DFT results

Within r²SCAN, RuIrGaSi in F-43m is found to have a bare Drude plasma energy of 4.39 eV, a lowest plasmon frequency of 20.06 eV, a solar absorptance at zero transmittance of 47 %, a daylight transmittance of a 10 nm film of 31 % and an average imaginary part of the interband relative permittivity (800–2500 nm) of 24.